Computed values

We ran r2SCAN on TlNbB2O6 [Pna2_1] and found that its volume of the unit cell is 548.0 Å³, its number of formula units Z is 4 and its volume per atom is 13.70 Å³.

When Tm9Fe10Ge10 [Immm] is calculated with r2SCAN, the volume of the unit cell (58 atoms) is 1008 Å³ and the volume per atom is 17.38 Å³.